formula & space group & method & wavelength (dip in reflectance) [nm] & reflectance (dip in reflectance) [%] \\
\hline
Mg-In-Bi compound Mg3InBi & Cmcm, orthorhombic & r2SCAN+rVV10 & 500 & 66 \\
Ti-Zn compound TiZn & P4/mmm, tetragonal & r2SCAN & 520 & 49 \\
A-site-ordered perovskite Cu3Mn4O12Pr & - & r2SCAN+U & 610 & 21 \\
Sr-Ca-Pt-Al compound SrCaPtAl & R3m, rhombohedral & r2SCAN+rVV10 & 510 & 49 \\
AsI3La6Si2 & C2/m, monoclinic & r2SCAN+rVV10 & 750 & 22 \\
La-Pt-Ga compound LaPt2Ga & P6_3/mmc, hexagonal & r2SCAN & 490 & 41 \\
Ca-Cu-Al compound CaCu4Al6 & P-6m2, hexagonal & r2SCAN & 500 & 62 \\
calcium manganese aluminum oxide (Ca2MnAlO5) & Ima2, orthorhombic & r2SCAN+U & 440 & 7 \\
barium magnesium bismuth antimonide (BaMgBiSb) & I4/mmm, tetragonal & r2SCAN+rVV10 & 650 & 18 \\
TbAgAs2 & Pnma & r2SCAN & 390 & 42 \\
lanthanum yttrium antimonide (LaYSb2) & R-3m, rhombohedral & r2SCAN+rVV10 & 480 & 37 \\
La-Rh-Ir-Au compound La4RhIrAu2 & P2/m, monoclinic & r2SCAN & 430 & 41 \\
Y2SnGe2 & Cmmm & r2SCAN & 420 & 49 \\
Ti3VCo2 & P4/mmm & r2SCAN & 490 & 51 \\
La-Pt-Cu-In compound LaPtCuIn2 & P4/nmm, tetragonal & r2SCAN & 440 & 36 \\
LaY6Te8 & Fm-3m & r2SCAN+rVV10 & 660 & 11 \\
Ni-In-Ga compound NiInGa2 & Cmcm, orthorhombic & r2SCAN & 420 & 62 \\
cesium gold hydride (Cs2Au3H6) & C2/m, monoclinic & r2SCAN & 550 & 13 \\
MgIrSn3 & C2/m & r2SCAN & 500 & 53 \\
calcium iridium silicide (CaIr3Si2) & P6/mmm, hexagonal & r2SCAN & 560 & 57 \\
Y-Mg-Rh compound YMg5Rh2 & Immm, orthorhombic & r2SCAN & 440 & 52 \\
lanthanum ruthenium boride (La2Ru5B4) & Fmmm, orthorhombic & r2SCAN & 550 & 43 \\
Ba-Sr-Pd compound Ba2SrPd2 & P4/mbm, tetragonal & r2SCAN & 390 & 39 \\
MgRh3Si7 & R-3c & r2SCAN & 520 & 46 \\